Simulation summary

| formula | space group | theory | result |
|---|---|---|---|
| Mg2SSe | P3m1 | r2SCAN | unit-cell volume 97.31 Å³; number of formula units Z 1; volume per atom 24.33 Å³ |
| CoI6 | I-4 | r2SCAN+U | unit-cell volume (14 atoms) 955.8 Å³ |
| Pb3SnNb2O9 | P-3m1 | SevenNet-l3i5 (machine-learned potential) | conventional cell volume (15 atoms) 239.8 Å³; volume per atom 15.99 Å³ |
| CuLaZr2 | P4mm | r2SCAN | conventional cell volume 94.32 Å³; number of formula units Z 1 |
| GeSSb4Te6 | P-3m1 | SCAN+rVV10 | unit cell volume 361.7 Å³; number of atoms in the cell 12 |
| BaGa2O4 | P6322 | PBEsol | unit-cell volume 220.3 Å³; number of atoms in the cell 14 |
| CoMn2Pb | F-43m | SOGGA | unit-cell volume (16 atoms) 226.2 Å³ |
| LiRaI3 | Cmcm | r2SCAN+rVV10 | conventional cell volume 747.0 Å³; number of atoms in the cell 20 |
| KNpO3 | Pm-3m | PBE | volume of the conventional unit cell 79.30 Å³; number of formula units Z 1 |
| Hf2Se | P63/mmc | r2SCAN | unit cell volume (Z = 2) 125.3 Å³ |
| Mg8Hg8Cd16OSe31 | Cm | HSEsol | cell volume V 3464 Å³; number of formula units Z 2; volume per atom 27.06 Å³ |
| O4SnZr | Cmmm | PBEsol | conventional cell volume (Z = 2) 149.1 Å³; volume per atom 12.43 Å³ |